Fe1 Mn1 O3 in P21/m, No. 11; r2SCAN meta-GGA (remark: another spin order may be lower); total spin moment: 7.02 μB per formula unit
B2 YIr in Pm-3m; r2SCAN+D4 (remark: in its own antiferromagnetic order); total spin moment: 0.00 μB per formula unit
B1 Re2 W1 in Cmcm, No. 63; GGA-PBE; total spin moment: 0.00 μB per formula unit
B2 iron rhodium in Pm-3m, No. 221; DFT-LDA; total spin moment: 4.15 μB per formula unit
Rb2VMnF6 in Fm-3m; SCAN; total spin moment: 2.0 μB per formula unit
Fe5 Pb1 in P2/m, No. 10; SOGGA (remark: another spin order may be lower); total spin moment: 11.30 μB per formula unit
Ra2P in I4/mmm; r2SCAN+D4; total spin moment: 0.00 μB per formula unit
NiNb2O6 in Pbcn; r2SCAN+U+rVV10 (remark: the magnetic order is undecided); total spin moment: 2.00 μB per formula unit
O32 S18 Si17 Sn8 in P-3m1, No. 164; r2SCAN+rVV10; total spin moment: 0.00 μB per formula unit
Co7 Ni2 in Immm, No. 71; optPBE-vdW (remark: another spin order may be lower); total spin moment: 12.52 μB per formula unit
plutonium trifluoride (PuF3) in P63/mmc, No. 194; r2SCAN meta-GGA; total spin moment: 5.0 μB per formula unit
Ca2FeTeO6 in P21/c; r2SCAN+U; total spin moment: 0.00 μB per formula unit
Fe3 Ge2 Sn1 in P6/mmm, No. 191; DFT-LDA (remark: other calculations of this phase find no net moment); total spin moment: 3.64 μB per formula unit
Bi2 Te1 Y3 in Immm, No. 71; r2SCAN+rVV10; total spin moment: 0.00 μB per formula unit
Co1 Fe1 in R-3m, No. 166; GGA-PBE; total spin moment: 3.90 μB per formula unit
Nb3 O20 Ta1 V4 in Pm, No. 6; r2SCAN meta-GGA; total spin moment: 0.00 μB per formula unit